Calculated properties

Compound, Symmetry, Method, Result
cubic CuScCaSrO₆, F-43m, SevenNet-0 (machine-learned potential), unit cell volume 489.2 Å³; number of atoms in the cell 40
trigonal Cu₂HfSc₂, P-3m1, hybrid DFT (HSE06), unit cell volume (5 atoms) 98.34 Å³
rhombohedral Sn₄Co₂Mn, R-3m, r2SCAN+rVV10, unit cell volume (hexagonal axes) 348.8 Å³; number of formula units Z 3; volume per atom 16.61 Å³
orthorhombic PbSrI₄, Pmc2₁, r2SCAN+rVV10, unit cell volume (Z = 2) 455.5 Å³
orthorhombic FeCr₂C₂, Cmcm, DFT (r2SCAN), unit cell volume (20 atoms) 180.0 Å³; volume per atom 9.000 Å³
matlockite-type BiOCl, -, DFT-PBE, unit cell volume 125.0 Å³; number of formula units Z 2; volume per atom 20.84 Å³
tetragonal TaHfBa₂O₆, P4/mmm, DFT (r2SCAN), unit cell volume (10 atoms) 140.8 Å³
tetragonal W₂Nb, I4/mmm, DFT (r2SCAN), unit cell volume (Z = 2) 99.07 Å³; volume per atom 16.51 Å³
monoclinic Ti₄MgNd₂O₁₂, Pm, DFT (r2SCAN), unit cell volume (Z = 1) 227.0 Å³
rhombohedral BiSbSeTe₂, R3m, PET-OMat-S+D3(BJ) (machine-learned potential), unit cell volume (hexagonal axes) 459.3 Å³; number of atoms in the cell 15
rhombohedral La₃Cs₂SbTe₄, R-3m, r2SCAN+rVV10, unit cell volume (hexagonal axes) 1234 Å³; number of formula units Z 3; volume per atom 41.14 Å³
tetragonal Cd₃BeTe₄, I-42m, DFT (r2SCAN), unit cell volume (Z = 2) 505.1 Å³
hexagonal Ca₄BaTe₅, P6₃/mmc, r2SCAN+rVV10, unit cell volume (20 atoms) 682.6 Å³; volume per atom 34.13 Å³
rhombohedral CdGeBr₆, R-3, r2SCAN+rVV10, unit cell volume (hexagonal axes) 657.2 Å³; number of formula units Z 3
CsLiTi2Ir11Sb2, P4/mmm, DFT (r2SCAN), unit cell volume 306.3 Å³; number of atoms in the cell 17
hexagonal RhBaO₃, P6₃/mmc, WC, unit cell volume (10 atoms) 141.6 Å³
monoclinic V₁₅NbZn₂₄O₆₄, Cm, DFT (r2SCAN), unit cell volume 2317 Å³; number of atoms in the cell 208
orthorhombic CdSrBaF₆, Imm2, DFT (r2SCAN), unit cell volume (18 atoms) 291.6 Å³
triclinic Ti₃MgO₄N₂, P1, DFT (r2SCAN), unit cell volume 103.5 Å³; number of atoms in the cell 10
cubic NpInBa₂O₆, Fm-3m, DFT (r2SCAN), unit cell volume (40 atoms) 628.4 Å³
1T-SnS₂, -, PBE+D3(BJ), unit cell volume (3 atoms) 67.70 Å³; volume per atom 22.57 Å³
CsCl-type AuMg, -, DFT (LDA), unit cell volume 33.78 Å³; number of atoms in the cell 2
tetragonal BaLiTeF, P4/nmm, r2SCAN+rVV10, unit cell volume 195.2 Å³; number of atoms in the cell 8; volume per atom 24.40 Å³
Zr2RuIn, P4/mmm, TPSS, unit cell volume (4 atoms) 79.01 Å³
monoclinic BiLaO₃, C2/m, MACE-MPA-0 (machine-learned potential), unit cell volume (Z = 4) 376.0 Å³; volume per atom 18.80 Å³
orthorhombic WZrO₄, Cmmm, PET-OMat-S (machine-learned potential), unit cell volume (12 atoms) 152.9 Å³; volume per atom 12.74 Å³
tetragonal In₂AuNb, P4/mmm, r2SCAN+SOC, unit cell volume 76.88 Å³; number of formula units Z 1; volume per atom 19.22 Å³
rhombohedral GaInSe₂, R3m, PET-OMAD-S+D3(BJ) (machine-learned potential), "unit cell volume (hexagonal axes, 12 atoms) 299.6 Å³"
rhombohedral HSi₂O₃Cl, R3, optB86b-vdW, "unit cell volume (hexagonal axes, Z = 3) 361.0 Å³; volume per atom 17.19 Å³"
monoclinic TaSn₃TeSe₇, Pm, r2SCAN+D3(BJ), unit cell volume (Z = 1) 322.2 Å³
ZrMoMn, Cmcm, DFT (r2SCAN), unit cell volume (24 atoms) 407.5 Å³; volume per atom 16.98 Å³
rhombohedral AlPdCaGe, R3m, PET-MAD-S 1.6 (machine-learned potential), unit cell volume (hexagonal axes) 249.1 Å³; number of formula units Z 3